r2SCAN predicts that Sc4AuGaC2 (space group P-6m2, no. 187) has a L* of 78, a color coordinate a* of -3, a CIELAB b* of 1 and a C*_ab of 3.

r2SCAN predicts that Ti5P3 (space group P63/mcm, no. 193) has a L* of 79, a color coordinate a* of 0.00, a CIELAB b* of 7 and a C*_ab of 7.

r2SCAN predicts that TiTa6W2 (space group C2/m) has a L* of 75, a color coordinate a* of 3, a CIELAB b* of 1 and a C*_ab of 3.

r2SCAN predicts that Sr2Cu4AuGe3 (space group P-4m2, no. 115) has a L* of 80, a color coordinate a* of 0.00, a CIELAB b* of 9 and a C*_ab of 9.

r2SCAN predicts that SrMgGaGe2 (space group I-4m2, no. 119) has a L* of 78, a color coordinate a* of -2, a CIELAB b* of -3 and a C*_ab of 3.

r2SCAN predicts that Heusler Au2ZrIn has a L* of 81, a color coordinate a* of 1, a CIELAB b* of 3 and a C*_ab of 3.

r2SCAN gives Mg4FeRh5 (space group P4/mmm, no. 123) a L* of 79, a color coordinate a* of 1, a CIELAB b* of 0.00 and a C*_ab of 1.

r2SCAN gives PtCu2Au (space group P4/mmm, no. 123) a L* of 83, a color coordinate a* of 1, a CIELAB b* of 6 and a C*_ab of 6.

r2SCAN gives YB2C (space group Pbam, no. 55) a L* of 65, a color coordinate a* of 3, a CIELAB b* of 7 and a C*_ab of 8.

r2SCAN gives MgZn2-type DyTc2 a L* of 84, a color coordinate a* of 1, a CIELAB b* of 2 and a C*_ab of 2.

r2SCAN predicts that TmPd2Si (space group Pnma) has a L* of 77, a color coordinate a* of 0.00, a CIELAB b* of 5 and a C*_ab of 5.

r2SCAN gives Y3PdZn8 (space group R3m, no. 160) a L* of 80, a color coordinate a* of 0.00, a CIELAB b* of 9 and a C*_ab of 9.

r2SCAN gives LaPd2Ge3 (space group I4/mmm, no. 139) a L* of 76, a color coordinate a* of -1, a CIELAB b* of 2 and a C*_ab of 2.

r2SCAN gives CaCu2Ga (space group P63/mmc) a L* of 78, a color coordinate a* of 10, a CIELAB b* of 3 and a C*_ab of 10.

r2SCAN gives ZrTi2Ni2 (space group P4/mbm, no. 127) a L* of 79, a color coordinate a* of 2, a CIELAB b* of 2 and a C*_ab of 3.

r2SCAN gives SrRh2Ga2 (space group Fddd, no. 70) a L* of 77, a color coordinate a* of 0.00, a CIELAB b* of 2 and a C*_ab of 2.

r2SCAN predicts that Sc3Ni2RuGa3 (space group P-62m) has a L* of 74, a color coordinate a* of -2, a CIELAB b* of -5 and a C*_ab of 5.

r2SCAN gives V2Ni9As (space group P4/mmm) a L* of 85, a color coordinate a* of 1, a CIELAB b* of 1 and a C*_ab of 2.

r2SCAN gives BaSrCuGe2Si (space group Fmmm, no. 69) a L* of 71, a color coordinate a* of -2, a CIELAB b* of 0.00 and a C*_ab of 2.

r2SCAN predicts that PdAu6Zn2 (space group C2/m) has a L* of 86, a color coordinate a* of 2, a CIELAB b* of 16 and a C*_ab of 16.

r2SCAN predicts that Zr2Co (space group Pnma, no. 62) has a L* of 78, a color coordinate a* of 0.00, a CIELAB b* of -4 and a C*_ab of 4.

r2SCAN predicts that Sr2Pd5Ga4 (space group Fmmm, no. 69) has a L* of 81, a color coordinate a* of 1, a CIELAB b* of 9 and a C*_ab of 9.

r2SCAN predicts that VFe4Rh (space group F-43m, no. 216) has a L* of 81, a color coordinate a* of -2, a CIELAB b* of 4 and a C*_ab of 4.

r2SCAN gives Ca3Cu8Zn (space group R3m, no. 160) a L* of 83, a color coordinate a* of 0.00, a CIELAB b* of 10 and a C*_ab of 10.

r2SCAN predicts that CaLaNi4Sn2 (space group P-6m2, no. 187) has a L* of 74, a color coordinate a* of -3, a CIELAB b* of 4 and a C*_ab of 5.

r2SCAN predicts that Zr6WRh5 (space group Immm, no. 71) has a L* of 78, a color coordinate a* of 2, a CIELAB b* of 4 and a C*_ab of 5.

r2SCAN predicts that La3MgCu3 (space group Cmcm, no. 63) has a L* of 84, a color coordinate a* of -1, a CIELAB b* of 9 and a C*_ab of 9.

r2SCAN predicts that Ta2Ge (space group I4/mcm, no. 140) has a L* of 77, a color coordinate a* of -1, a CIELAB b* of 1 and a C*_ab of 1.

r2SCAN gives ScPd5Al4 (space group P4/mmm, no. 123) a L* of 77, a color coordinate a* of 7, a CIELAB b* of 24 and a C*_ab of 25.

r2SCAN predicts that MgPd2Ga (space group Cmcm, no. 63) has a L* of 79, a color coordinate a* of 9, a CIELAB b* of 21 and a C*_ab of 23.

r2SCAN gives CaPt2Ge (space group Cmcm, no. 63) a L* of 77, a color coordinate a* of 1, a CIELAB b* of 0.00 and a C*_ab of 1.

r2SCAN predicts that V12Pt3Si (space group Pmmm, no. 47) has a L* of 86, a color coordinate a* of -2, a CIELAB b* of 4 and a C*_ab of 4.